{"compound": "Hf6PtSe2", "space_group": "P-62m", "method": "r2SCAN", "energy above hull [meV/atom]": 150, "cohesive energy [eV/atom]": 6.19, "states at Fermi level [per eV per atom]": 0.43, "unenhanced Sommerfeld coefficient [mJ/(mol K²)]": 9.00, "density [g/cm³]": 13.5, "formation energy with spin-orbit coupling [eV/atom]": -0.757}
{"compound": "Sc2InSi", "space_group": "Amm2", "method": "r2SCAN", "energy above hull [meV/atom]": 131, "cohesive energy [eV/atom]": 4.36, "states at Fermi level [per eV per atom]": 0.66, "unenhanced Sommerfeld coefficient [mJ/(mol K²)]": 6.24, "density [g/cm³]": 4.56}
{"compound": "Ti2Se3", "space_group": "Cc", "method": "r2SCAN", "energy above hull [meV/atom]": 6, "cohesive energy [eV/atom]": 4.74, "states at Fermi level [per eV per atom]": 0.41, "unenhanced Sommerfeld coefficient [mJ/(mol K²)]": 4.80, "density [g/cm³]": 5.44}
{"compound": "CaSc2", "space_group": "P4/nmm", "method": "r2SCAN", "energy above hull [meV/atom]": 111, "cohesive energy [eV/atom]": 3.27, "states at Fermi level [per eV per atom]": 0.97, "unenhanced Sommerfeld coefficient [mJ/(mol K²)]": 6.84, "density [g/cm³]": 2.36}
{"compound": "Y5Ge2O12", "space_group": "C2/m", "method": "r2SCAN", "energy above hull [meV/atom]": 36, "cohesive energy [eV/atom]": 6.44, "states at Fermi level [per eV per atom]": 0.44, "unenhanced Sommerfeld coefficient [mJ/(mol K²)]": 19.6, "density [g/cm³]": 5.38}
{"compound": "Ir3B2", "space_group": "Imma", "method": "r2SCAN", "energy above hull [meV/atom]": 2, "cohesive energy [eV/atom]": 6.99, "states at Fermi level [per eV per atom]": 0.30, "unenhanced Sommerfeld coefficient [mJ/(mol K²)]": 3.55, "density [g/cm³]": 16.97, "formation energy with spin-orbit coupling [eV/atom]": -0.216}
{"compound": "Pu2HCl3", "space_group": "C2/m", "method": "r²SCAN+U", "energy above hull [meV/atom]": 0.0, "states at Fermi level [per eV per atom]": 0.72, "unenhanced Sommerfeld coefficient [mJ/(mol K²)]": 10.14, "density [g/cm³]": 6.65, "states at Fermi level with spin-orbit coupling [per eV per atom]": 0.59}
{"compound": "LaMgPdSi2", "space_group": "I-4m2", "method": "r2SCAN", "energy above hull [meV/atom]": 0.0, "cohesive energy [eV/atom]": 4.61, "states at Fermi level [per eV per atom]": 0.25, "unenhanced Sommerfeld coefficient [mJ/(mol K²)]": 3.00, "density [g/cm³]": 5.60}
{"compound": "Zr6AgAu", "space_group": "Pm-3", "method": "r2SCAN", "energy above hull [meV/atom]": 34, "cohesive energy [eV/atom]": 5.24, "states at Fermi level [per eV per atom]": 1.13, "unenhanced Sommerfeld coefficient [mJ/(mol K²)]": 21.36, "density [g/cm³]": 8.37, "formation energy with spin-orbit coupling [eV/atom]": -0.206}
{"compound": "Zr3Ta3N", "space_group": "Fd-3m", "method": "r2SCAN", "energy above hull [meV/atom]": 85, "cohesive energy [eV/atom]": 7.04, "states at Fermi level [per eV per atom]": 0.96, "unenhanced Sommerfeld coefficient [mJ/(mol K²)]": 15.82, "density [g/cm³]": 10.97, "formation energy with spin-orbit coupling [eV/atom]": -0.514}
{"compound": "La2Fe2O7", "space_group": "Fd-3m", "method": "r2SCAN", "energy above hull [meV/atom]": 97, "cohesive energy [eV/atom]": 5.83, "states at Fermi level [per eV per atom]": 0.10, "unenhanced Sommerfeld coefficient [mJ/(mol K²)]": 2.6, "density [g/cm³]": 6.03}
{"compound": "HfTi2Se6", "space_group": "P-31m", "method": "r²SCAN+rVV10", "energy above hull [meV/atom]": 13, "cohesive energy [eV/atom]": 5.01, "states at Fermi level [per eV per atom]": 0.05, "unenhanced Sommerfeld coefficient [mJ/(mol K²)]": 1.08, "density [g/cm³]": 5.96, "formation energy with spin-orbit coupling [eV/atom]": -1.372}
{"compound": "CsRhUS3", "space_group": "Cmcm", "method": "r²SCAN+rVV10", "energy above hull [meV/atom]": 14, "cohesive energy [eV/atom]": 5.05, "states at Fermi level [per eV per atom]": 0.37, "unenhanced Sommerfeld coefficient [mJ/(mol K²)]": 5.16, "density [g/cm³]": 6.37, "formation energy with spin-orbit coupling [eV/atom]": -1.420}
{"compound": "LaYRh4Si4", "space_group": "P4/mmm", "method": "r2SCAN", "energy above hull [meV/atom]": 1, "cohesive energy [eV/atom]": 6.01, "states at Fermi level [per eV per atom]": 0.46, "unenhanced Sommerfeld coefficient [mJ/(mol K²)]": 10.8, "density [g/cm³]": 7.37}
{"compound": "Pd2GaSb", "space_group": "P21/c", "method": "r2SCAN", "energy above hull [meV/atom]": 33, "cohesive energy [eV/atom]": 3.91, "states at Fermi level [per eV per atom]": 0.29, "unenhanced Sommerfeld coefficient [mJ/(mol K²)]": 2.72, "density [g/cm³]": 9.38, "formation energy with spin-orbit coupling [eV/atom]": -0.504}
{"compound": "Ca2CuAg3", "space_group": "Fmmm", "method": "r2SCAN", "energy above hull [meV/atom]": 62, "cohesive energy [eV/atom]": 2.97, "states at Fermi level [per eV per atom]": 0.36, "unenhanced Sommerfeld coefficient [mJ/(mol K²)]": 5.04, "density [g/cm³]": 5.77}
{"compound": "Mg4PdGa2", "space_group": "Cmmm", "method": "r2SCAN", "energy above hull [meV/atom]": 39, "cohesive energy [eV/atom]": 2.69, "states at Fermi level [per eV per atom]": 0.26, "unenhanced Sommerfeld coefficient [mJ/(mol K²)]": 4.27, "density [g/cm³]": 4.33}
{"compound": "TiRhPtIn", "space_group": "I-4m2", "method": "r2SCAN", "energy above hull [meV/atom]": 25, "cohesive energy [eV/atom]": 5.35, "states at Fermi level [per eV per atom]": 0.23, "unenhanced Sommerfeld coefficient [mJ/(mol K²)]": 2.12, "density [g/cm³]": 12.06, "formation energy with spin-orbit coupling [eV/atom]": -0.785}
{"compound": "MgV2Ni9", "space_group": "P4/mmm", "method": "r2SCAN", "energy above hull [meV/atom]": 9, "cohesive energy [eV/atom]": 4.59, "states at Fermi level [per eV per atom]": 0.24, "unenhanced Sommerfeld coefficient [mJ/(mol K²)]": 6.8, "density [g/cm³]": 8.16}
{"compound": "Ni7Pt5", "space_group": "P1", "method": "r2SCAN", "energy above hull [meV/atom]": 39, "cohesive energy [eV/atom]": 5.16, "states at Fermi level [per eV per atom]": 0.79, "unenhanced Sommerfeld coefficient [mJ/(mol K²)]": 22.4, "density [g/cm³]": 14.91, "formation energy with spin-orbit coupling [eV/atom]": -0.073}
{"compound": "V5Ga", "space_group": "Cmmm", "method": "r2SCAN", "energy above hull [meV/atom]": 74, "cohesive energy [eV/atom]": 4.48, "states at Fermi level [per eV per atom]": 0.90, "unenhanced Sommerfeld coefficient [mJ/(mol K²)]": 12.72, "density [g/cm³]": 6.54}
{"compound": "CuHg2Pt2O6", "space_group": "C2/m", "method": "r2SCAN", "energy above hull [meV/atom]": 101, "cohesive energy [eV/atom]": 3.52, "states at Fermi level [per eV per atom]": 0.09, "unenhanced Sommerfeld coefficient [mJ/(mol K²)]": 2.3, "density [g/cm³]": 9.14, "formation energy with spin-orbit coupling [eV/atom]": -0.506}
{"compound": "La3Mg7Ge4", "space_group": "C2/m", "method": "r2SCAN", "energy above hull [meV/atom]": 26, "cohesive energy [eV/atom]": 3.34, "states at Fermi level [per eV per atom]": 0.30, "unenhanced Sommerfeld coefficient [mJ/(mol K²)]": 10.1, "density [g/cm³]": 4.47}
{"compound": "Na2PdAuIn4", "space_group": "Amm2", "method": "r2SCAN", "energy above hull [meV/atom]": 3, "cohesive energy [eV/atom]": 2.82, "states at Fermi level [per eV per atom]": 0.36, "unenhanced Sommerfeld coefficient [mJ/(mol K²)]": 6.80, "density [g/cm³]": 7.43, "formation energy with spin-orbit coupling [eV/atom]": -0.412}